{"compound": "ZnCr2O6", "space_group": "C2/m", "method": "r2SCAN+U", "shortest Cr–O bond length [Å]": 1.60, "shortest Zn–O bond length [Å]": 2.05}
{"compound": "SrCuSi3", "space_group": "I4mm", "system": "As_Si center (5-fold site), sublattice concentration 1/27", "method": "DFT-HSE06", "substitutional energy [eV]": -0.05}
{"compound": "TaCo4Zn3", "space_group": "I4/mmm", "method": "DFT-r2SCAN", "total magnetic moment per atom [μ_B/atom]": 0.00}
{"compound": "PtZnGe", "space_group": "P4/nmm", "method": "DFT-r2SCAN", "interband imaginary permittivity ε″ at 3 eV": 11, "interband imaginary permittivity ε″ at 5 eV": 10}
{"compound": "Ru3Rh", "space_group": "P63/mmc", "system": "(10-10) face", "method": "DFT-PBEsol", "electron work function [eV]": 5.08}
{"compound": "GaCr2V2S8", "space_group": "Imm2", "method": "DFT-HSE06", "calculated smallest direct gap [eV]": 1.29}
{"compound": "La2MoCrC3", "space_group": "Cm", "method": "DFT-r2SCAN", "E_form [eV atom⁻¹]": -0.20}
{"compound": "β-Al0.5In0.25Ga1.25O3/β-Al1.25In0.25Ga0.5O3 heterojunction, (−201) orientation, at the in-plane lattice constant of β-Al0.75Ga1.25O3", "method": "a dielectric-dependent hybrid+SOC", "conduction band lineup (second layer measured from the first layer) [eV]": 0.509, "calculated band gap of the first layer [eV]": 5.25, "calculated band gap of the second layer [eV]": 6.05}